Computed values

| Formula | Symmetry | Method | Result |
|---|---|---|---|
| RbZn2BO3Br2 | R32 | AM05 | unit cell volume (hexagonal axes) 637.8 Å³; number of formula units Z 3 |
| Mg2SnPbS2Se2 | Cm | DFT (r2SCAN) | unit cell volume (16 atoms) 370.7 Å³ |
| rhombohedral Ru7Mo6 | #166 | r2SCAN+rVV10 | unit cell volume (hexagonal axes, Z = 3) 575.2 Å³; volume per atom 14.75 Å³ |
| trigonal CdPbS2 | #156 | WC | unit cell volume (4 atoms) 116.3 Å³; volume per atom 29.09 Å³ |
| tetragonal Al3Ni2Ta | #123 | DFT (r2SCAN) | unit cell volume 79.74 Å³; number of atoms in the cell 6 |
| orthorhombic NiBa2As2 | #64 | DFT (r2SCAN) | unit cell volume (40 atoms) 1191 Å³; volume per atom 29.78 Å³ |
| tetragonal In2Pd11Ti7 | #123 | DFT (r2SCAN) | unit cell volume 319.2 Å³; number of atoms in the cell 20 |
| Ho4RhCd | F-43m | DFT (r2SCAN) | unit cell volume (96 atoms) 2434 Å³; volume per atom 25.35 Å³ |
| monoclinic La4Te2Se2H3F | #8 | hybrid DFT (HSE06) | unit cell volume (Z = 2) 518.9 Å³ |
| orthorhombic ZnCd2S3 | #36 | DFT (r2SCAN) | unit cell volume 558.5 Å³; number of atoms in the cell 24 |
| cubic Sc7YO7 | #216 | DFT (r2SCAN) | unit cell volume 732.6 Å³; number of formula units Z 4 |
| cubic Zn5Ni8Ti3 | #221 | DFT (r2SCAN) | unit cell volume 193.9 Å³; number of formula units Z 1 |
| hexagonal TiO | #187 | DFT-PBE | unit cell volume 19.62 Å³; number of atoms in the cell 2 |
| rhombohedral RbGeCl3 | #148 | PET-MAD-S 1.6 (machine-learned potential) | unit cell volume (hexagonal axes) 1124 Å³; number of formula units Z 6; volume per atom 37.46 Å³ |
| monoclinic CoPd6 | #12 | DFT-PBEsol | unit cell volume (14 atoms) 197.5 Å³; volume per atom 14.10 Å³ |
| monoclinic Sn2PbCs2Te4 | #12 | SevenNet-l3i5 (machine-learned potential) | unit cell volume (Z = 2) 754.9 Å³ |